1. RhSn4 [Ccce]: DFT (PBEsol) volume of the unit cell 454.5 Å³, number of atoms in the cell 20